Calculated properties

With MACE-MPA-0 (machine-learned potential), we obtain for rhombohedral HgMgSeTe (space group R3m) a cell volume V (hexagonal axes, 12 atoms) of 387.6 Å³.
With PET-OMAD-S (machine-learned potential), we obtain for Mg2La2Sb2N (space group I4/mmm) a unit-cell volume of 326.8 Å³ and a number of formula units Z of 2.
With rVV10, we obtain for triclinic C₁₆H₂₂S₈ (space group P1̄) a volume of the conventional unit cell (Z = 1) of 537.6 Å³.
With r2SCAN, we obtain for cubic PaYSr₂O₆ (space group Fm3̄m) a unit cell volume of 660.4 Å³ and a number of formula units Z of 4.
Calculations on orthorhombic BaTeSe (space group Fmmm) with PBEsol yield a cell volume of 819.4 Å³ and a number of formula units Z of 8.
Calculations on orthorhombic Sn₃Ge₂Pb (space group Imm2) with PET-OMat-S (machine-learned potential) yield a volume of the conventional unit cell of 399.4 Å³, a number of atoms in the cell of 12 and a volume per atom of 33.28 Å³.
With r2SCAN, we obtain for tetragonal TaCs₂Cl₄I₂ (space group I4/mmm) a cell volume V (18 atoms) of 645.5 Å³ and a volume per atom of 35.86 Å³.
Calculations on monoclinic Si₃Se₂O₄ (space group C2) with MACE-MPA-0 (machine-learned potential) yield a unit-cell volume (Z = 2) of 327.0 Å³.
With r2SCAN, we obtain for monoclinic RuMnBr₅ (space group Cm) a unit cell volume of 400.7 Å³ and a number of formula units Z of 2.
With SOGGA, we obtain for rhombohedral NbZrPb₂O₆ (space group R3m) a unit cell volume (hexagonal axes, Z = 3) of 411.8 Å³ and a volume per atom of 13.73 Å³.
Calculations on Au2Ag3Zn6 (space group C2/m) with r2SCAN yield a cell volume of 362.7 Å³ and a number of atoms in the cell of 22.
With r²SCAN+D3(BJ)-ATM+SOC, we obtain for monoclinic Bi₃Sc₆TeSe₂ (space group C2/m) a unit-cell volume (Z = 2) of 576.8 Å³.
Calculations on tetragonal Bi₂SnPd₉ (space group P4/mmm) with r2SCAN yield a unit cell volume (Z = 1) of 202.2 Å³.
Calculations on NbW2Al (space group Immm) with HSE06 yield a unit-cell volume of 127.5 Å³, a number of atoms in the cell of 8 and a volume per atom of 15.94 Å³.
With PET-OMat-S (machine-learned potential), we obtain for AgSn2Bi (space group Cmcm) a unit cell volume of 425.4 Å³ and a number of formula units Z of 4.
Calculations on cubic Lu₂SrSe₄ (space group Fd3̄m) with PBEsol yield a cell volume (56 atoms) of 1687 Å³.
With r²SCAN+rVV10, we obtain for cubic Eu₂CsF₇ (space group Fd3̄m) a cell volume of 1404 Å³ and a number of atoms in the cell of 80.
With r²SCAN+rVV10, we obtain for monoclinic tantalum triselenide (space group P2₁/m) a unit cell volume of 349.4 Å³ and a number of formula units Z of 4.
With MS0, we obtain for tetragonal SnZrBa₂O₆ (space group P4/mmm) a unit-cell volume of 145.4 Å³ and a number of formula units Z of 1.
With rVV10, we obtain for ZrSeTe (space group C2/m) a cell volume V (12 atoms) of 347.6 Å³.
Calculations on tetragonal dipotassium tetrabromopalladate (space group P4/mmm) with PET-OMAD-S (machine-learned potential) yield a cell volume V (Z = 1) of 231.5 Å³ and a volume per atom of 33.07 Å³.
With PBEsol, we obtain for YAsO4 (space group P21/c) a cell volume of 131.9 Å³ and a number of formula units Z of 2.
With HSE12, we obtain for tetragonal AlInAsSb (space group P4/mmm) a unit cell volume of 91.74 Å³ and a number of atoms in the cell of 4.
With PET-MAD-S 1.6 (machine-learned potential), we obtain for rhombohedral Ag₃Rb₂CsAs₂ (space group R3̄m) a volume of the unit cell (hexagonal axes, Z = 3) of 740.5 Å³ and a volume per atom of 30.85 Å³.
With r²SCAN0, we obtain for rhombohedral GaZnLuO₄ (space group R3m) a unit cell volume (hexagonal axes, Z = 3) of 247.8 Å³.
With revPBE+D3(BJ), we obtain for CsKCl2 (space group Cmcm) a unit-cell volume (16 atoms) of 595.5 Å³.
Calculations on cubic elemental silicon (space group Pm3̄m) with PW91 yield a volume of the conventional unit cell of 16.33 Å³, a number of atoms in the cell of 1 and a volume per atom of 16.33 Å³.
With PBEsol, we obtain for orthorhombic ZrHf₂SiO₈ (space group C222) a cell volume (24 atoms) of 299.4 Å³ and a volume per atom of 12.47 Å³.
With r2SCAN, we obtain for orthorhombic Sn₂Ni₃CuS₈ (space group Imm2) a cell volume V (Z = 2) of 509.3 Å³ and a volume per atom of 18.19 Å³.
With r2SCAN, we obtain for cubic PaYRa₂O₆ (space group Fm3̄m) a cell volume of 696.4 Å³ and a number of formula units Z of 4.
With r²SCAN+rVV10, we obtain for cubic PbCa₃Te₄ (space group Pm3̄m) a cell volume V of 261.8 Å³, a number of formula units Z of 1 and a volume per atom of 32.73 Å³.
Calculations on cubic TlYNa₂ (space group Fm3̄m) with r2SCAN yield a cell volume of 413.8 Å³ and a number of formula units Z of 4.